Computed values

r2SCAN meta-GGA predicts that Na3BeAlSi2O8 [P21212] has an O a-axis RMS displacement at 298 K of 0.090 Å, a u_rms(O) along b at 298 K of 0.092 Å and an rms displacement of O along c at 298 K of 0.091 Å.
r2SCAN meta-GGA gives Ca2Si9B36C [Cm] a B a-axis RMS displacement at 298 K of 0.062 Å, a u_rms(B) along b at 298 K of 0.062 Å, an rms displacement of B along c at 298 K of 0.061 Å, a C a-axis RMS displacement at 298 K of 0.055 Å, a u_rms(C) along b at 298 K of 0.060 Å and an rms displacement of C along c at 298 K of 0.056 Å.
r2SCAN meta-GGA gives Ba3AlF9 [Pnma] a Ba a-axis RMS displacement at 298 K of 0.094 Å, a u_rms(Ba) along b at 298 K of 0.111 Å, an rms displacement of Ba along c at 298 K of 0.096 Å, an Al a-axis RMS displacement at 298 K of 0.085 Å, a u_rms(Al) along b at 298 K of 0.096 Å and an rms displacement of Al along c at 298 K of 0.095 Å.
r2SCAN+U predicts that Ba3 Mn1 Nb2 O9 [P-3m1] has an rms displacement of Ba along c at 298 K of 0.082 Å, a root-mean-square displacement of barium perpendicular to the c axis at 298 K of 0.082 Å, an rms displacement of Mn along c at 298 K of 0.072 Å, a root-mean-square displacement of manganese perpendicular to the c axis at 298 K of 0.072 Å, an rms displacement of Nb along c at 298 K of 0.055 Å and a root-mean-square displacement of niobium perpendicular to the c axis at 298 K of 0.059 Å.